{"compound": "Ga3BP4", "space_group": "P-43m", "method": "DFT-PBEsol", "remark": "doubtful", "⟨ε∞⟩": 11.14, "mean κ_lat (T = 300 K) [W/(m·K)]": 47.45, "κl,avg (300 K, no isotope scattering) [W/(m·K)]": 50.41, "mean long-wavelength refractive index": 3.338}
{"compound": "HfNiGe", "space_group": "F-43m", "method": "DFT-PBEsol", "remark": "doubtful", "⟨ε∞⟩": 19.64, "mean κ_lat (T = 300 K) [W/(m·K)]": 19.12, "κl,avg (300 K, no isotope scattering) [W/(m·K)]": 19.91, "mean long-wavelength refractive index": 4.432}
{"compound": "Ca4Se3O", "space_group": "Pm-3m", "method": "DFT-PBEsol", "⟨ε∞⟩": 5.587, "mean long-wavelength refractive index": 2.364, "birefringence (ne − no)": 0.000}
{"compound": "B2NP", "space_group": "Pmc21", "method": "DFT-PBEsol", "remark": "doubtful", "⟨ε∞⟩": 9.824, "mean κ_lat (T = 300 K) [W/(m·K)]": 149.1, "κl,avg (300 K, no isotope scattering) [W/(m·K)]": 159.3, "mean long-wavelength refractive index": 3.134}
{"compound": "Na4I3Cl", "space_group": "Pm-3m", "method": "DFT-PBE", "⟨ε∞⟩": 3.107, "mean long-wavelength refractive index": 1.763, "birefringence (ne − no)": 0.000}
{"compound": "Al6P5N", "space_group": "P31m", "method": "DFT-PBEsol", "⟨ε∞⟩": 8.447, "mean κ_lat (T = 300 K) [W/(m·K)]": 42.60, "lattice contribution to the thermal conductivity normal to the c axis at 300 K [W/(m·K)]": 43.48, "lattice thermal conductivity κL along c at 300 K [W/(m·K)]": 40.86, "κl,avg (300 K, no isotope scattering) [W/(m·K)]": 42.60, "mean long-wavelength refractive index": 2.906}
{"compound": "TaNbN2", "space_group": "Imm2", "method": "DFT (LDA)", "remark": "doubtful", "⟨ε∞⟩": 22.98, "mean long-wavelength refractive index": 4.794}
{"compound": "InTaC2", "space_group": "P63mc", "method": "DFT-PBEsol", "remark": "doubtful", "⟨ε∞⟩": 13.35, "mean long-wavelength refractive index": 3.654}
{"compound": "ScGaPAs", "space_group": "R3m", "method": "DFT-PBEsol", "remark": "doubtful", "⟨ε∞⟩": 11.54, "mean long-wavelength refractive index": 3.397}
{"compound": "Cu2InScO4", "space_group": "R-3m", "method": "DFT-PBEsol", "remark": "doubtful", "⟨ε∞⟩": 5.776, "mean κ_lat (T = 300 K) [W/(m·K)]": 15.13, "lattice contribution to the thermal conductivity normal to the c axis at 300 K [W/(m·K)]": 16.56, "lattice thermal conductivity κL along c at 300 K [W/(m·K)]": 12.26, "κl,avg (300 K, no isotope scattering) [W/(m·K)]": 15.38, "mean long-wavelength refractive index": 2.403}
{"compound": "Ba3Al3Si2GeH3", "space_group": "R3", "method": "DFT-PBEsol", "remark": "doubtful", "⟨ε∞⟩": 15.17, "mean long-wavelength refractive index": 3.895}
{"compound": "rock-salt MgSe", "system": "[110], [001] shear strain component = +1.8%", "method": "DFT-PBEsol", "⟨ε∞⟩": 6.711, "mean long-wavelength refractive index": 2.591, "experiment": "unstrained MgSe (rock salt, Fm-3m): electronic permittivity 5.9, refractive index 2.44 (at 589 nm)"}
{"compound": "BiTeCl", "space_group": "P63mc", "system": "(0001) in-plane biaxial strain of +1.5%", "method": "PBE+D3(BJ)", "remark": "doubtful", "⟨ε∞⟩": 9.562, "mean long-wavelength refractive index": 3.092}
{"compound": "ZnSiN2", "space_group": "P3m1", "method": "DFT-PBEsol", "remark": "doubtful", "⟨ε∞⟩": 5.977, "mean κ_lat (T = 300 K) [W/(m·K)]": 64.02, "lattice contribution to the thermal conductivity normal to the c axis at 300 K [W/(m·K)]": 70.31, "lattice thermal conductivity κL along c at 300 K [W/(m·K)]": 51.45, "κl,avg (300 K, no isotope scattering) [W/(m·K)]": 74.15, "mean long-wavelength refractive index": 2.445, "experiment": "ZnSiN2 (Pna21): refractive index 2.179 (film, at 676.4 nm, in the basal plane, TE min guided mode, assumed to be n_x)"}
{"compound": "B1 BaS", "method": "DFT-PBEsol", "⟨ε∞⟩": 5.042, "mean long-wavelength refractive index": 2.245, "birefringence (ne − no)": 0.000, "experiment": "electronic permittivity 4.5 (rock-salt), refractive index 2.155 (B1, rock salt, at 589 nm)"}
{"compound": "rock-salt AlN", "system": "[001], [110] shear strain component = +3.6%", "method": "PBE+D3(BJ)", "⟨ε∞⟩": 5.153, "experiment": "unstrained AlN (P63mc): electronic permittivity 4.6"}